Crystal; Space group; Method; Result
FeOF (iron(III) oxyfluoride); Pnma, orthorhombic; r2SCAN+U; "rms vibrational amplitude of iron along a single axis at T = 0 K 0.040 Å; rms vibrational amplitude of oxygen along a single axis at T = 0 K 0.056 Å; rms vibrational amplitude of fluorine along a single axis at T = 0 K 0.059 Å"
α-osmium tetraphosphide; -; r²SCAN; "rms vibrational amplitude of osmium along a single axis at T = 0 K 0.025 Å; rms vibrational amplitude of phosphorus along a single axis at T = 0 K 0.041 Å"
Pt5Co3; Cmmm, orthorhombic; r²SCAN; "rms vibrational amplitude of cobalt along a single axis at T = 0 K 0.042 Å; rms vibrational amplitude of platinum along a single axis at T = 0 K 0.028 Å"
MgAl2S4 (magnesium thioaluminate); Fd-3m, cubic; r²SCAN; "rms vibrational amplitude of magnesium along a single axis at T = 0 K 0.055 Å; rms vibrational amplitude of aluminum along a single axis at T = 0 K 0.053 Å; rms vibrational amplitude of sulfur along a single axis at T = 0 K 0.049 Å"
NiSrOS; P4/nmm, tetragonal; r²SCAN; "rms vibrational amplitude of strontium along a single axis at T = 0 K 0.045 Å; rms vibrational amplitude of nickel along a single axis at T = 0 K 0.044 Å; rms vibrational amplitude of oxygen along a single axis at T = 0 K 0.066 Å; rms vibrational amplitude of sulfur along a single axis at T = 0 K 0.051 Å"
SrCo2Ge2; I4/mmm; r²SCAN; "rms vibrational amplitude of strontium along a single axis at T = 0 K 0.041 Å; rms vibrational amplitude of cobalt along a single axis at T = 0 K 0.042 Å; rms vibrational amplitude of germanium along a single axis at T = 0 K 0.041 Å"
PaRbCs2Se4; P2/m, monoclinic; r2SCAN+rVV10; "rms vibrational amplitude of cesium along a single axis at T = 0 K 0.058 Å; rms vibrational amplitude of rubidium along a single axis at T = 0 K 0.051 Å; rms vibrational amplitude of protactinium along a single axis at T = 0 K 0.032 Å; rms vibrational amplitude of selenium along a single axis at T = 0 K 0.047 Å"
CaF2-type cobalt disilicide; -; r²SCAN; "rms vibrational amplitude of cobalt along a single axis at T = 0 K 0.037 Å; rms vibrational amplitude of silicon along a single axis at T = 0 K 0.046 Å"
TmCsSiS4; P212121, orthorhombic; r2SCAN+rVV10; "rms vibrational amplitude of cesium along a single axis at T = 0 K 0.051 Å; rms vibrational amplitude of thulium along a single axis at T = 0 K 0.036 Å; rms vibrational amplitude of silicon along a single axis at T = 0 K 0.048 Å; rms vibrational amplitude of sulfur along a single axis at T = 0 K 0.054 Å"
Ga5CoU; P4/mmm, tetragonal; r²SCAN; "rms vibrational amplitude of uranium along a single axis at T = 0 K 0.026 Å; rms vibrational amplitude of cobalt along a single axis at T = 0 K 0.040 Å; rms vibrational amplitude of gallium along a single axis at T = 0 K 0.043 Å"
high-temperature lanthanum orthoborate; -; r²SCAN; "rms vibrational amplitude of lanthanum along a single axis at T = 0 K 0.033 Å; rms vibrational amplitude of boron along a single axis at T = 0 K 0.053 Å; rms vibrational amplitude of oxygen along a single axis at T = 0 K 0.062 Å"
L12 Ni3Ge; Pm-3m, cubic; r²SCAN; "rms vibrational amplitude of nickel along a single axis at T = 0 K 0.040 Å; rms vibrational amplitude of germanium along a single axis at T = 0 K 0.038 Å"
InY3O; Pm-3m, cubic; r²SCAN; "rms vibrational amplitude of yttrium along a single axis at T = 0 K 0.040 Å; rms vibrational amplitude of indium along a single axis at T = 0 K 0.039 Å; rms vibrational amplitude of oxygen along a single axis at T = 0 K 0.058 Å"
KBiS2; R-3m; r2SCAN+rVV10; "rms vibrational amplitude of potassium along a single axis at T = 0 K 0.061 Å; rms vibrational amplitude of bismuth along a single axis at T = 0 K 0.037 Å; rms vibrational amplitude of sulfur along a single axis at T = 0 K 0.057 Å"
BiF5 (bismuth(V) fluoride); I4/m, tetragonal; r2SCAN+rVV10; "rms vibrational amplitude of bismuth along a single axis at T = 0 K 0.034 Å; rms vibrational amplitude of fluorine along a single axis at T = 0 K 0.072 Å"
K2PbNi(NO2)6 (potassium lead hexanitronickelate(II)); Fm-3, cubic; r2SCAN+U; "rms vibrational amplitude of potassium along a single axis at T = 0 K 0.077 Å; rms vibrational amplitude of lead along a single axis at T = 0 K 0.036 Å; rms vibrational amplitude of nickel along a single axis at T = 0 K 0.043 Å; rms vibrational amplitude of nitrogen along a single axis at T = 0 K 0.061 Å; rms vibrational amplitude of oxygen along a single axis at T = 0 K 0.077 Å"